Calculated properties

We ran r2SCAN on a (0001)-oriented surface of Na$_2$GeTeO$_6$ (P-31c, no. 163) (terminated by Na over 3 O) and found that its directionally averaged tensile surface stress is -0.8 N/m.

We ran r2SCAN on a (001)-oriented surface of lithium indium niobium chloride (LiInNb$_3$Cl$_9$) (P-1, no. 2) (terminated by In over Cl) and found that its directionally averaged tensile surface stress is -0.2 N/m.

We ran r2SCAN+rVV10 on a (11-20)-oriented surface of CH$_3$O$_3$PPb (R-3, no. 148) (terminated by H over half a layer of H and C) and found that its directionally averaged tensile surface stress is 0.1 N/m.

We ran r2SCAN on a (110)-oriented surface of NaZn13-type LaCu$_{13}$ (terminated by half a layer of LaCu over Cu) and found that its directionally averaged tensile surface stress is 1.1 N/m.

We ran r2SCAN+U on a (11-1)-oriented surface of fergusonite cerium niobate (terminated by O over Ce) and found that its directionally averaged tensile surface stress is 0.7 N/m.

When a (100)-oriented surface of SnP$_2$O$_3$Cl$_8$ (P-1, no. 2) (terminated by Cl over Cl and Cl) is calculated with r2SCAN+rVV10, the directionally averaged tensile surface stress is 0.0 N/m.

We ran r2SCAN on a (001)-oriented surface of zirconium tin telluride (ZrSnTe) (P4/nmm, no. 129) (terminated by Te over Zr) and found that its directionally averaged tensile surface stress is 2.6 N/m.

We ran r2SCAN on a (001)-oriented surface of terbium nickel silicide (Tb$_3$NiSi$_2$) (Pnma, no. 62) (terminated by Tb over Si) and found that its directionally averaged tensile surface stress is 1.0 N/m.

We ran r2SCAN+U on a (112)-oriented surface of zirconium vanadium oxide (ZrVO$_4$) (I4$_1$/a, no. 88) (terminated by O over 2 O) and found that its directionally averaged tensile surface stress is 1.0 N/m.

When a (001)-oriented surface of Ta-W compound TaW (Imma, no. 74) (terminated by W over Ta) is calculated with r2SCAN, the directionally averaged tensile surface stress is 3.5 N/m.

We ran r2SCAN on a (001)-oriented surface of La-Pd-In compound LaPdIn$_5$ (P4/mmm, no. 123) (terminated by half a layer of Pd over 2 In) and found that its directionally averaged tensile surface stress is 0.2 N/m.

When the (001) surface of TaNb4C4 (I4/m) (ending in TaNb4C4 over TaNb4C4) is calculated with r2SCAN, the directionally averaged tensile surface stress is 2.8 N/m.